triclinic Sr3B6O11(OH)2 (P-1, triclinic) by r2SCAN → conventional cell volume 500.6 Å³, number of atoms in the cell 48
hexagonal Ba2PdMoTe4 (P63/m, hexagonal) by r2SCAN → conventional cell volume (48 atoms) 1691 Å³
HfW3 (P4/mmm) by optB88-vdW → unit cell volume (Z = 1) 68.49 Å³
hexagonal Sn2SiC (P-6m2, hexagonal) by rev-vdW-DF2 → cell volume (4 atoms) 101.3 Å³
Bi2CrS4 (P21/m) by r2SCAN+rVV10 → volume of the unit cell (70 atoms) 1616 Å³, volume per atom 23.08 Å³
monoclinic Na2AgSbS3 (Cm, monoclinic) by r2SCAN → conventional cell volume 335.7 Å³, number of formula units Z 2
cubic Ca3Fe2Si3O12 (Ia-3d, cubic) by r2SCAN+D4 → unit cell volume (Z = 8) 1744 Å³
SmIrAl4Si2 (P4/mmm) by PBE → unit cell volume 144.8 Å³, number of formula units Z 1
tetragonal RuIr4PtBe4 (P4/mmm, tetragonal) by PBEsol → unit cell volume (Z = 1) 113.6 Å³, volume per atom 11.36 Å³
Mg3GeO4 (Cmmm) by PBE+D3(BJ) → volume of the conventional unit cell (Z = 2) 170.3 Å³
tetragonal Sr2PdAg (P4/mmm, tetragonal) by PET-OMAD-S (machine-learned potential) → unit cell volume 105.1 Å³, number of formula units Z 1, volume per atom 26.28 Å³
rhombohedral TiCrC (R3m, rhombohedral) by PBEsol → unit-cell volume (hexagonal axes) 99.44 Å³, number of atoms in the cell 9